Computed values

At the r2SCAN+rVV10 level, CsCuP2S6 [C2] shows a conventional cell volume (20 atoms) of 482.2 Å³ and a volume per atom of 24.11 Å³.
According to r²SCAN, CsRb4AuSn4 [I-4] has a unit cell volume of 900.8 Å³ and a number of atoms in the cell of 20.
According to GFN1-xTB (tight binding), 4H-Ge [P63/mmc] has a unit cell volume (8 atoms) of 195.0 Å³ and a volume per atom of 24.38 Å³.
According to PBEsol, WMoN2 [P3m1] has a cell volume of 158.3 Å³ and a number of formula units Z of 4.
At the r²SCAN level, SrNbF7 [P21/m] shows a volume of the conventional unit cell (18 atoms) of 235.4 Å³.
At the r²SCAN level, Rh3AgCu4 [Cm] shows a unit cell volume (Z = 2) of 211.6 Å³.
At the r²SCAN level, Pr2Pd2O7 [Fd-3m] shows a unit cell volume (Z = 8) of 1140 Å³.
According to rVV10, Xe [Fm-3m] has a unit cell volume (4 atoms) of 217.4 Å³ and a volume per atom of 54.36 Å³.
According to WC, SnC [P3m1] has a volume of the unit cell of 158.8 Å³ and a number of formula units Z of 5.
According to PBE, TiCo [P-6m2] has a volume of the unit cell of 27.12 Å³ and a number of formula units Z of 1.
According to r2SCAN+rVV10, ScNpCl6 [C2/m] has a volume of the conventional unit cell (Z = 2) of 439.0 Å³.
At the r²SCAN level, K2LiInAs2 [Cmce] shows a unit cell volume (Z = 8) of 1286 Å³.
At the MACE-MPA-0+D3(BJ) (machine-learned potential) level, β-ZrNI shows a unit cell volume (hexagonal axes) of 375.2 Å³, a number of atoms in the cell of 18 and a volume per atom of 20.84 Å³.
According to r²SCAN, MgZn2Te3 [P3m1] has a unit-cell volume of 181.2 Å³, a number of formula units Z of 1 and a volume per atom of 30.20 Å³.
According to r²SCAN, Zr2FeSi2 [C2/m] has a volume of the unit cell of 326.2 Å³, a number of formula units Z of 4 and a volume per atom of 16.31 Å³.
At the SG4 level, Mg2AgInSe4 [Cm] shows a cell volume of 424.4 Å³ and a number of atoms in the cell of 16.
At the SevenNet-l3i5 (machine-learned potential) level, CaPbZr2O6 [P4/mmm] shows a cell volume V (Z = 1) of 146.7 Å³.
At the r²SCAN level, Li2Ga [Cmcm] shows a unit cell volume (12 atoms) of 183.1 Å³.
According to r²SCAN, KRhSe2 [R3m] has a volume of the conventional unit cell (hexagonal axes, Z = 3) of 276.0 Å³ and a volume per atom of 23.00 Å³.
At the PBE level, calomel (HgCl) shows a cell volume V (8 atoms) of 252.4 Å³.
At the SevenNet-0 (machine-learned potential) level, LiAlO2 [P3m1] shows a cell volume V (Z = 1) of 41.65 Å³.
At the AM05 level, Mg4AuCu [I422] shows a unit cell volume of 224.3 Å³, a number of atoms in the cell of 12 and a volume per atom of 18.69 Å³.
According to PBE, TaVC2 [P4/mmm] has a cell volume (Z = 1) of 41.25 Å³ and a volume per atom of 10.31 Å³.
At the r²SCAN level, Li2Mg9Ni4HfO16 [I4/mmm] shows a unit-cell volume of 596.5 Å³, a number of formula units Z of 2 and a volume per atom of 9.320 Å³.